Calculated properties

According to r²SCAN+rVV10, non-crystalline SiAsTe (atomic ratio Si:As:Te = 33:9:58) (remark: a learned potential made the glass; this method failed its lab check; its conductivities tend to be low) has a κ_AF(600 K) of 0.124 W m-1 K-1.

At the r²SCAN+rVV10 level, non-crystalline Al–Si–Mg–O (18.9 at.% Al, 14.8 at.% Si, 4.2 at.% Mg and 62.1 at.% O) (remark: a learned potential made the glass; this method failed its lab check; its conductivities tend to be low) shows a κ_AF(600 K) of 1.40 W m-1 K-1.

At the r²SCAN+rVV10 level, non-crystalline Al–Si–La–O–N (22.4 at.% Al, 12.2 at.% Si, 6.1 at.% La, 43.9 at.% O and 15.4 at.% N) (remark: a learned potential made the glass; this method failed its lab check; its conductivities tend to be low) shows a κ_AF(100 K) of 0.411 W m-1 K-1, a κ_AF(150 K) of 0.619 W m-1 K-1, a κ_AF(200 K) of 0.774 W m-1 K-1, a κ_AF(250 K) of 0.888 W m-1 K-1, a κ_AF(400 K) of 1.08 W m-1 K-1 and a κ_AF(500 K) of 1.15 W m-1 K-1.

At the r²SCAN+rVV10 level, non-crystalline Si–La–O–N (37.1 at.% Si, 3.2 at.% La, 20.9 at.% O and 38.8 at.% N) (remark: a learned potential made the glass; this method failed its lab check; its conductivities tend to be low) shows a κ_AF(100 K) of 0.402 W m-1 K-1, a κ_AF(150 K) of 0.648 W m-1 K-1, a κ_AF(200 K) of 0.839 W m-1 K-1, a κ_AF(250 K) of 0.983 W m-1 K-1, a κ_AF(400 K) of 1.24 W m-1 K-1 and a κ_AF(500 K) of 1.33 W m-1 K-1.

According to r²SCAN+rVV10, non-crystalline Si–Ge–Mg–O (20 at.% Si, 8.6 at.% Ge, 7.1 at.% Mg and 64.3 at.% O) (remark: a learned potential made the glass; this method failed its lab check; its conductivities tend to be low) has a κ_AF(600 K) of 0.955 W m-1 K-1.

According to r²SCAN+rVV10, non-crystalline GeS (atomic ratio Ge:S = 39:61) (remark: a learned potential made the glass; this method failed its lab check; its conductivities tend to be low) has a κ_AF(600 K) of 0.249 W m-1 K-1.

According to r²SCAN+rVV10, non-crystalline Al–Hf–Y–Zr–O (10.6 at.% Al, 10.2 at.% Hf, 8 at.% Y, 7.7 at.% Zr and 63.6 at.% O) (remark: a learned potential made the glass; this method failed its lab check; its conductivities tend to be low) has a κ_AF(600 K) of 1.08 W m-1 K-1.